Simulation summary

Al$_2$GaInO$_6$ (space group Pna2$_1$) by r2SCAN meta-GGA => ε$_∞$ (r2SCAN) 3.53
LiSr2AlAs2Se (space group P2/m) by r2SCAN meta-GGA => ε$_∞$ (r2SCAN) 6.73
Ta$_4$Sr$_5$O$_{15}$ (space group P$\bar{3}$m1) by r2SCAN meta-GGA => ε$_∞$ (r2SCAN) 4.22
Ga$_2$CuAsS$_2$ (space group I$\bar{4}$m2) by r2SCAN meta-GGA => ε$_∞$ (r2SCAN) 9.42
AcNaOTe (space group P4/nmm) by r2SCAN meta-GGA => ε$_∞$ (r2SCAN) 5.14
GaInS$_2$ (space group Pmn2$_1$) by r2SCAN meta-GGA => ε$_∞$ (r2SCAN) 8.07
Mg$_4$SrBa$_3$F$_{16}$ (space group Cm) by r2SCAN meta-GGA => ε$_∞$ (r2SCAN) 2.19
In$_5$Tl$_6$AuCs$_8$ (space group R$\bar{3}$) by r2SCAN meta-GGA => ε$_∞$ (r2SCAN) 10.12
W$_3$La$_2$O$_{12}$ (space group C2/c) by r2SCAN meta-GGA => ε$_∞$ (r2SCAN) 3.74
GaCs$_3$OS$_2$ (space group P2$_1$/c) by r2SCAN meta-GGA => ε$_∞$ (r2SCAN) 3.42
Mg$_3$Ca$_4$H$_{14}$ (space group P$\bar{6}$2m) by r2SCAN meta-GGA => ε$_∞$ (r2SCAN) 4.02